- Pt$_{2}$OsS$_{6}$ (C2/m, no. 12): r²SCAN (remark: the magnetic order is undecided) magnetic moment per formula unit 0.35 μB
- V14Mn11C10 (I4/m): r²SCAN net magnetic moment 19.66 μB per formula unit
- LiNi$_{3}$Ga (Pnma, no. 62): r²SCAN (remark: the magnetic order is undecided) magnetic moment 0.26 μB per formula unit
- rock-salt caesium hydride: r²SCAN total spin moment 0.00 μB/formula unit
- Sc$_{4}$HfN$_{5}$ (I4/m, no. 87): r²SCAN magnetic moment 0.00 μB/formula unit
- Mo$_{2}$Al$_{3}$Si (C2, no. 5): PBE net magnetic moment 0.00 μB/formula unit
- tetragonal ZrOS (P4/nmm): r²SCAN magnetic moment per formula unit 0.00 μB
- CuFePO4 (Pnma): r²SCAN (remark: another spin order may be lower) net moment 4.00 μB/formula unit
- americium trichloride (AmCl$_{3}$) (P6$_{3}$/m, no. 176): MS-PBEl net moment 6.0 μB/formula unit
- Fe$_{4}$CoNiB$_{4}$ (C2/m, no. 12): HSE06 (remark: another spin order may be lower) total magnetization 13.76 μB per formula unit
- Zr$_{6}$Co$_{5}$Bi$_{6}$ (Pmm2, no. 25): r²SCAN magnetic moment 0.00 μB/formula unit
- U2Mo3Ge4 (P21/c): r²SCAN total magnetic moment per formula unit 4.43 μB
- Ti$_{2}$WVO$_{8}$ (Cmmm, no. 65): r²SCAN+rVV10 (remark: not the ground state) magnetic moment 3.00 μB/formula unit
- LiPaO3 (Immm): r²SCAN net moment 0.00 μB/formula unit
- Ag16Ta15MoO48 (P1): r²SCAN total magnetic moment 0.00 μB per formula unit
- In$_{2}$V$_{2}$O$_{7}$ (Fd$\bar{3}$m, no. 227): r²SCAN (remark: the magnetic order is undecided) net magnetic moment 2.00 μB/formula unit